Calculated properties

## Ir3Fe5 (Cmmm)
DFT (r2SCAN) results
cell volume V: 211.0 Å³
number of atoms in the cell: 16

## GaIn3P2As2 (R3m)
DFT (r2SCAN) results
cell volume V (hexagonal axes, 24 atoms): 616.3 Å³

## TaTi2HfO8 (Pmmm)
SevenNet-l3i5 (machine-learned potential) results
cell volume V (Z = 1): 139.9 Å³

## WIn2O6 (P321)
r²SCAN+rVV10 results
cell volume V: 328.1 Å³
number of atoms in the cell: 27
volume per atom: 12.15 Å³